{"compound": "half-Heusler GdPdBi", "method": "r²SCAN+rVV10", "one-dimensional r.m.s. amplitude of vibration of gadolinium atoms at 0 K [Å]": 0.033, "one-dimensional r.m.s. amplitude of vibration of palladium atoms at 0 K [Å]": 0.040, "one-dimensional r.m.s. amplitude of vibration of bismuth atoms at 0 K [Å]": 0.031}
{"compound": "BaAgCdCl6", "space_group": "C2", "method": "r²SCAN+rVV10", "average Bader charge of Ag [e]": 0.87, "average Bader charge of Ba [e]": 1.65, "average Bader charge of Cd [e]": 1.23, "average Bader charge of Cl [e]": -0.62}
{"compound": "orthorhombic BaZn(CN2)2", "space_group": "No. 61", "system": "(001) face, outermost layer N, subsurface C", "method": "r²SCAN", "occupied surface-state energy relative to the VBM [eV]": 0.61, "E_CBM − ESS (lowest unoccupied surface state) [eV]": 0.31, "direction-averaged surface stress (tensile positive) [N/m]": -0.9}
{"compound": "rhombohedral CsGeBr3", "space_group": "R3m", "method": "r²SCAN+rVV10 shifted to the HSE06 gap", "calculated absorption edge offset above Eg [eV]": 0.12, "optical absorption edge at 10 μm⁻¹ (direct transitions only) [eV]": 2.50, "α_direct at λ = 589 nm [per μm]": 5.7, "theoretical maximum power conversion efficiency of a 0.5 μm thick solar cell from direct absorption [%]": 28.2}